{"formula": "MgNiAs", "sg": "Pnma", "xc": "r2SCAN meta-GGA", "energy above hull [meV/atom]": 27, "cohesive energy [eV/atom]": 3.58, "states at Fermi level [per eV per atom]": 0.46, "unenhanced Sommerfeld coefficient [mJ/(mol K²)]": 3.24, "density [g/cm³]": 5.85}
{"formula": "orthorhombic Ag3MgSc4", "sg": "Pmmm, no. 47", "xc": "r2SCAN meta-GGA", "energy above hull [meV/atom]": 10, "cohesive energy [eV/atom]": 3.51, "states at Fermi level [per eV per atom]": 0.79, "unenhanced Sommerfeld coefficient [mJ/(mol K²)]": 14.80, "density [g/cm³]": 5.32}
{"formula": "rhombohedral GaV3Nb2", "sg": "R-3m, no. 166", "xc": "r2SCAN meta-GGA", "energy above hull [meV/atom]": 33, "cohesive energy [eV/atom]": 5.14, "states at Fermi level [per eV per atom]": 0.98, "unenhanced Sommerfeld coefficient [mJ/(mol K²)]": 13.92, "density [g/cm³]": 7.51}
{"formula": "orthorhombic Ir3NiSi2", "sg": "Pmc21, no. 26", "xc": "r2SCAN meta-GGA", "energy above hull [meV/atom]": 74, "cohesive energy [eV/atom]": 6.39, "states at Fermi level [per eV per atom]": 0.53, "unenhanced Sommerfeld coefficient [mJ/(mol K²)]": 7.50, "density [g/cm³]": 14.79, "formation energy with spin-orbit coupling [eV/atom]": -0.479}
{"formula": "orthorhombic La4CaP5", "sg": "Immm, no. 71", "xc": "r2SCAN+rVV10", "energy above hull [meV/atom]": 84, "cohesive energy [eV/atom]": 5.32, "states at Fermi level [per eV per atom]": 0.67, "unenhanced Sommerfeld coefficient [mJ/(mol K²)]": 15.7, "density [g/cm³]": 4.58}
{"formula": "orthorhombic GaMgLa", "sg": "Pnma, no. 62", "xc": "r2SCAN meta-GGA", "energy above hull [meV/atom]": 34, "cohesive energy [eV/atom]": 3.34, "states at Fermi level [per eV per atom]": 0.33, "unenhanced Sommerfeld coefficient [mJ/(mol K²)]": 2.34, "density [g/cm³]": 5.06}
{"formula": "tetragonal NiFe2Mo", "sg": "I-4m2, no. 119", "xc": "r2SCAN meta-GGA", "energy above hull [meV/atom]": 204, "cohesive energy [eV/atom]": 4.76, "states at Fermi level [per eV per atom]": 0.59, "unenhanced Sommerfeld coefficient [mJ/(mol K²)]": 5.52, "density [g/cm³]": 9.08}
{"formula": "orthorhombic RhTiSi", "sg": "Pnma, no. 62", "xc": "r2SCAN meta-GGA", "energy above hull [meV/atom]": 0.0, "cohesive energy [eV/atom]": 5.96, "states at Fermi level [per eV per atom]": 0.84, "unenhanced Sommerfeld coefficient [mJ/(mol K²)]": 5.91, "density [g/cm³]": 6.91}
{"formula": "orthorhombic Sn4PtIrCa2", "sg": "Amm2, no. 38", "xc": "r2SCAN meta-GGA", "energy above hull [meV/atom]": 1, "cohesive energy [eV/atom]": 4.45, "states at Fermi level [per eV per atom]": 0.35, "unenhanced Sommerfeld coefficient [mJ/(mol K²)]": 6.48, "density [g/cm³]": 8.65, "formation energy with spin-orbit coupling [eV/atom]": -0.688}
{"formula": "Sc4ZrO", "sg": "C2/c", "xc": "r2SCAN meta-GGA", "energy above hull [meV/atom]": 25, "cohesive energy [eV/atom]": 5.16, "states at Fermi level [per eV per atom]": 0.92, "unenhanced Sommerfeld coefficient [mJ/(mol K²)]": 12.96, "density [g/cm³]": 3.99}
{"formula": "tetragonal Ga7PdBa2", "sg": "P-4m2, no. 115", "xc": "r2SCAN meta-GGA", "energy above hull [meV/atom]": 22, "cohesive energy [eV/atom]": 3.35, "states at Fermi level [per eV per atom]": 0.47, "unenhanced Sommerfeld coefficient [mJ/(mol K²)]": 11.1, "density [g/cm³]": 6.54}
{"formula": "pyrite-type SiP2", "xc": "r2SCAN meta-GGA", "energy above hull [meV/atom]": 14, "cohesive energy [eV/atom]": 3.96, "states at Fermi level [per eV per atom]": 0.12, "unenhanced Sommerfeld coefficient [mJ/(mol K²)]": 0.84, "density [g/cm³]": 3.19}
{"formula": "Ta6Ru5Pd", "sg": "Immm", "xc": "r2SCAN meta-GGA", "energy above hull [meV/atom]": 105, "cohesive energy [eV/atom]": 7.26, "states at Fermi level [per eV per atom]": 0.81, "unenhanced Sommerfeld coefficient [mJ/(mol K²)]": 22.9, "density [g/cm³]": 14.86, "formation energy with spin-orbit coupling [eV/atom]": -0.325}
{"formula": "tetragonal Ga2Ir2NiCrTi2", "sg": "P-4m2, no. 115", "xc": "r2SCAN meta-GGA", "energy above hull [meV/atom]": 30, "cohesive energy [eV/atom]": 5.33, "states at Fermi level [per eV per atom]": 0.51, "unenhanced Sommerfeld coefficient [mJ/(mol K²)]": 9.68, "density [g/cm³]": 11.01, "formation energy with spin-orbit coupling [eV/atom]": -0.649}
{"formula": "hexagonal Ga2Ni3Ca", "sg": "P6/mmm, no. 191", "xc": "r2SCAN meta-GGA", "energy above hull [meV/atom]": 0.0, "cohesive energy [eV/atom]": 4.08, "states at Fermi level [per eV per atom]": 0.28, "unenhanced Sommerfeld coefficient [mJ/(mol K²)]": 3.96, "density [g/cm³]": 6.65}
{"formula": "orthorhombic InTiMg", "sg": "Pmmn, no. 59", "xc": "r2SCAN meta-GGA", "energy above hull [meV/atom]": 55, "cohesive energy [eV/atom]": 3.06, "states at Fermi level [per eV per atom]": 0.41, "unenhanced Sommerfeld coefficient [mJ/(mol K²)]": 2.91, "density [g/cm³]": 5.12}
{"formula": "cubic FeMnVSi", "sg": "F-43m, no. 216", "xc": "r2SCAN meta-GGA", "energy above hull [meV/atom]": 0.0, "cohesive energy [eV/atom]": 4.72, "states at Fermi level [per eV per atom]": 0.07, "unenhanced Sommerfeld coefficient [mJ/(mol K²)]": 0.60, "density [g/cm³]": 7.25}
{"formula": "cubic Rh3TmC", "sg": "Pm-3m, no. 221", "xc": "r2SCAN meta-GGA", "energy above hull [meV/atom]": 30, "states at Fermi level [per eV per atom]": 0.08, "unenhanced Sommerfeld coefficient [mJ/(mol K²)]": 0.95, "density [g/cm³]": 11.61}
{"formula": "LaNi3Ge2", "sg": "P63/mmc", "xc": "r2SCAN meta-GGA", "energy above hull [meV/atom]": 11, "cohesive energy [eV/atom]": 4.85, "states at Fermi level [per eV per atom]": 0.58, "unenhanced Sommerfeld coefficient [mJ/(mol K²)]": 8.22, "density [g/cm³]": 7.88}
{"formula": "monoclinic Al3Fe7", "sg": "C2/m, no. 12", "xc": "r2SCAN meta-GGA", "energy above hull [meV/atom]": 36, "cohesive energy [eV/atom]": 4.52, "states at Fermi level [per eV per atom]": 0.41, "unenhanced Sommerfeld coefficient [mJ/(mol K²)]": 9.6, "density [g/cm³]": 6.36}
{"formula": "cubic FeV6Ge", "sg": "Pm-3, no. 200", "xc": "r2SCAN meta-GGA", "energy above hull [meV/atom]": 23, "cohesive energy [eV/atom]": 4.78, "states at Fermi level [per eV per atom]": 1.00, "unenhanced Sommerfeld coefficient [mJ/(mol K²)]": 18.80, "density [g/cm³]": 6.98}
{"formula": "TiW", "sg": "P21/m", "xc": "r2SCAN meta-GGA", "energy above hull [meV/atom]": 90, "cohesive energy [eV/atom]": 6.29, "states at Fermi level [per eV per atom]": 1.30, "unenhanced Sommerfeld coefficient [mJ/(mol K²)]": 6.12, "density [g/cm³]": 11.93, "formation energy with spin-orbit coupling [eV/atom]": 0.046}
{"formula": "tetragonal MoTaZr2", "sg": "P4mm, no. 99", "xc": "r2SCAN meta-GGA", "energy above hull [meV/atom]": 108, "cohesive energy [eV/atom]": 6.23, "states at Fermi level [per eV per atom]": 1.20, "unenhanced Sommerfeld coefficient [mJ/(mol K²)]": 11.32, "density [g/cm³]": 9.65, "formation energy with spin-orbit coupling [eV/atom]": 0.007}
{"formula": "Rh2ZnSi", "sg": "P4/mmm", "xc": "r2SCAN meta-GGA", "energy above hull [meV/atom]": 15, "cohesive energy [eV/atom]": 4.97, "states at Fermi level [per eV per atom]": 0.33, "unenhanced Sommerfeld coefficient [mJ/(mol K²)]": 3.08, "density [g/cm³]": 9.58}
{"formula": "CaAgBi", "sg": "P63/mmc", "xc": "r2SCAN+rVV10", "energy above hull [meV/atom]": 44, "cohesive energy [eV/atom]": 3.25, "states at Fermi level [per eV per atom]": 0.04, "unenhanced Sommerfeld coefficient [mJ/(mol K²)]": 0.27, "density [g/cm³]": 7.40, "formation energy with spin-orbit coupling [eV/atom]": -0.584}
{"formula": "monoclinic AuPd4Nb", "sg": "C2/m, no. 12", "xc": "r2SCAN meta-GGA", "energy above hull [meV/atom]": 83, "cohesive energy [eV/atom]": 4.64, "states at Fermi level [per eV per atom]": 0.77, "unenhanced Sommerfeld coefficient [mJ/(mol K²)]": 10.92, "density [g/cm³]": 12.7, "formation energy with spin-orbit coupling [eV/atom]": -0.275}
{"formula": "tetragonal PtNiPoO6", "sg": "P42nm, no. 102", "xc": "r2SCAN+U", "energy above hull [meV/atom]": 20, "states at Fermi level [per eV per atom]": 0.13, "unenhanced Sommerfeld coefficient [mJ/(mol K²)]": 2.79, "density [g/cm³]": 8.91, "formation energy with spin-orbit coupling [eV/atom]": -0.830}
{"formula": "tetragonal Fe2CrV5", "sg": "I4/mmm, no. 139", "xc": "r2SCAN meta-GGA", "energy above hull [meV/atom]": 0.0, "cohesive energy [eV/atom]": 4.60, "states at Fermi level [per eV per atom]": 0.51, "unenhanced Sommerfeld coefficient [mJ/(mol K²)]": 9.52, "density [g/cm³]": 6.83}
{"formula": "Ba3CaAu4", "sg": "P4/mmm", "xc": "r2SCAN meta-GGA", "energy above hull [meV/atom]": 41, "cohesive energy [eV/atom]": 3.50, "states at Fermi level [per eV per atom]": 0.73, "unenhanced Sommerfeld coefficient [mJ/(mol K²)]": 13.76, "density [g/cm³]": 8.71, "formation energy with spin-orbit coupling [eV/atom]": -0.752}
{"formula": "orthorhombic Pd5CaAs2", "sg": "Immm, no. 71", "xc": "r2SCAN meta-GGA", "energy above hull [meV/atom]": 33, "cohesive energy [eV/atom]": 4.15, "states at Fermi level [per eV per atom]": 0.64, "unenhanced Sommerfeld coefficient [mJ/(mol K²)]": 12.08, "density [g/cm³]": 8.57}
{"formula": "tetragonal Al4Au8Ca", "sg": "I4/mmm, no. 139", "xc": "r2SCAN meta-GGA", "energy above hull [meV/atom]": 15, "cohesive energy [eV/atom]": 3.85, "states at Fermi level [per eV per atom]": 0.29, "unenhanced Sommerfeld coefficient [mJ/(mol K²)]": 9.0, "density [g/cm³]": 12.44, "formation energy with spin-orbit coupling [eV/atom]": -0.493}
{"formula": "tetragonal GaPt4Ba2Ge3", "sg": "P-4m2, no. 115", "xc": "r2SCAN meta-GGA", "energy above hull [meV/atom]": 52, "cohesive energy [eV/atom]": 4.95, "states at Fermi level [per eV per atom]": 0.58, "unenhanced Sommerfeld coefficient [mJ/(mol K²)]": 13.6, "density [g/cm³]": 10.65, "formation energy with spin-orbit coupling [eV/atom]": -0.796}